First-principles data

Within r2SCAN, orthorhombic CuLa2RbSe4 [Cmcm, no. 63] is found to have a unit-cell volume (Z = 4) of 948.5 Å³.

Within r2SCAN, monoclinic ZnMgK2STe2 [Cm, no. 8] is found to have a unit-cell volume (Z = 2) of 431.6 Å³.

Within PBEsol, Sr4BaS5 [I4/m] is found to have a unit-cell volume (20 atoms) of 556.6 Å³.

trigonal Be3Ba2N3Cl [P321, no. 150] was studied in r2SCAN+rVV10, where its unit-cell volume equals 172.5 Å³ and its number of atoms in the cell equals 9.